| crystal | symmetry | system | lab value | method | remark | result |
|---|---|---|---|---|---|---|
| La2CoNiO6 | R-3 | - | - | DFT-PBEsol | doubtful | wavenumber of the lowest-lying optical phonon at the Brillouin zone centre (negative if imaginary) 60.83 cm^-1 |
| tetragonal TaMoN(001)/tetragonal Ba₃In₂O₆(001) interface | - | - | - | r2SCAN+rVV10 | - | minimum distance across the interface d_min 2.06 Å; interface dipole potential step ΔV 0.25 eV |
| trigonal Al₄CaGe₄MgZn₄ | P3̄m1 | - | - | DFT-r2SCAN | - | cell volume per atom 19.7 A^3/atom |
| monoclinic AgAsSnTe₃ | P2₁/m | - | - | r2SCAN + SOC | The undoped crystal's own electrons and holes change the coefficient by 10 μV/K or more up to 10¹⁹ per cm³ at 600 K and up to 10²⁰ at 900 K, and the second set's often at heavier doping and lower temperature too. Those values, of which some even have their sign reversed, hang on the gap, and on giving electrons and holes the same relaxation time. r2SCAN usually makes a gap too narrow. HSE06 gives these bands a gap of 0.54 eV | S (undoped, 300 K) -70 μV K⁻¹; S (undoped, 600 K) -102 μV K⁻¹; S (undoped, 900 K) -106 μV K⁻¹ |
| tetragonal Cl₂Mg | I4̄2d | - | - | DFT-PBEsol | - | mean NN distance 2.347 Å; mean Mg–neighbor distance (4 nearest neighbors) 2.347 Å |
| tetragonal Cd₄MnS₄Se | I4̄ | - | - | MACE-MPA-0 (machine-learned potential) | - | E_f -0.63 eV per atom |
| cubic AlO₄V | F4̄3m | - | - | DFT-PBEsol | - | wavenumber of the lowest-lying optical phonon at the Brillouin zone centre (negative if imaginary) 24.63 cm^-1; one-third of the trace of the high-frequency dielectric tensor 2.563; orientationally averaged refractive index in the long-wavelength limit 1.601; double refraction (n_e − n_o) 0.000 |
| orthorhombic Cu₂PtY₆ | Immm | - | - | DFT-r2SCAN | - | ε_2 at 3 eV excluding the intraband (Drude) term 6.8; ε_2 at 5 eV excluding the intraband (Drude) term 6.2 |
| monoclinic Ca₃Pd₃Sn₈ | C2/m | - | - | DFT-r2SCAN | - | electronic density of states N(E_F) with SO coupling 0.42 per eV per atom |
| alpha-GeSe | Pnma | ε_biax = -0.5% in the (001) plane | - | r2SCAN+rVV10 | - | longest Se–neighbour distance in the first coordination sphere 2.560 Å; out-of-plane strain ε_⊥ for the (001) orientation 0.625 % |
| orthorhombic CuLi₂O₂ | Immm | - | - | DFT-HSE06 | - | calculated lowest direct bandgap 3.95 eV |
| orthorhombic AgNa₃O₂ | Ibam | point defect Ca_Na, Wyckoff site 4a, (x, y, z) = (0, 0, 0.25), atomic chemical potentials minimizing the defect formation energy | - | r2SCAN with HSE06 band edges | further charges may be stable | midgap formation energy 1.44 eV |
| orthorhombic SiTi | Cmcm | - | - | DFT-PBEsol | - | cell volume per atom 14.5 A^3/atom |
| orthorhombic AlGa₂LaPt | Imm2 | - | - | DFT-r2SCAN | - | shear elastic modulus 45.5 GPa; Young's modulus of elasticity 118 GPa; Poisson ratio 0.30; ρ_calc 8.29 g/cm^3; K 97.7 GPa; universal anisotropy 0.13 |
| α-O₅V₂ | - | point defect Ge_V, 1 out of 8 | - | DFT-HSE06 | doubtful: it relaxed to a cell whose proportions differ from the given one's by over 8% | substitutional energy 5.12 eV |
| tetragonal Ta₃W₅ | P4/mmm | - | - | DFT-r2SCAN | metallic, and in good metals electrons carry most of the heat | Wiedemann–Franz estimate of κ_e at T = 300 K 150 W m-1 K-1; Pugh's ductility index (B/G) 2.41; longitudinal wave speed c_L 4.81 km/s; transverse elastic wave velocity v_t 2.49 km/s; Debye sound velocity v_D 2.79 km/s; θ_D 325 K; glass limit of κ_lat 0.84 W m-1 K-1 |
| orthorhombic GeHgLi₂S₂Se₂ | Fmm2 | ε_biax = -2% in the (001) plane | - | CHGNet 0.3.0 (machine-learned potential) | - | elastic strain energy 1.616 meV atom⁻¹; average in-plane stress (σ_xx + σ_yy)/2 (tensile > 0) -0.527 GPa |
| InGaAlSb3 | Imm2 | (010) surface, ending in InGaAlSb3 over InGaAlSb3, from the bulk band edges | - | r2SCAN+rVV10 | - | surface electron affinity (EA) 4.13 eV |
| tetragonal Au₂GeTa₂ | P4/n | - | - | DFT-r2SCAN | - | E_f -0.16 eV per atom |
| rhombohedral Pt₃Zn₂ | R3̄m | - | - | DFT-r2SCAN | - | cell volume per atom 14.8 A^3/atom |
| In4Sn3O12 | P1 | - | In4Sn3O12 (R-3): optical gap 3.5 eV (rough estimate from transmission spectrum, degenerate n-type sputtered film, optical transmission); In4Sn3O12 (phase not stated): optical gap 3.5 eV (film, 1e+21 carriers per cm³, 298 K, rough value, sputtered at room temperature, degenerate n-type, optical transmission) | DFT-HSE06 | - | calculated lowest direct bandgap 2.79 eV; bandgap calculated with spin–orbit coupling (SOC) 2.75 eV; calculated minimum direct band gap with spin-orbit coupling 2.79 eV |
| monoclinic H₂MnO₈S₂ | P2₁/c | - | - | r2SCAN+U | - | elastic constant C44 21.0 GPa; elastic constant C55 12.5 GPa; elastic constant C66 24.3 GPa; elastic constant C15 3.6 GPa; elastic constant C25 2.3 GPa; elastic constant C35 -1.1 GPa |
| orthorhombic F₁₁NpPu₂ | Ibam | - | - | r2SCAN+U | - | occupation n_6d per Np atom 1.1; occupied Np 6d band center relative to the Fermi level -6.32 eV; occupation n_5f per Np atom 3.5; occupied Np 5f band center relative to the Fermi level -2.81 eV; occupation n_6d per Pu atom 1.0; occupied Pu 6d band center relative to the Fermi level -5.98 eV |
| trigonal Se₆SnZr₂ | P3̄m1 | - | - | r2SCAN+D3(BJ) | - | wavenumber of the lowest-lying optical phonon at the Brillouin zone centre (negative if imaginary) 19.40 cm^-1 |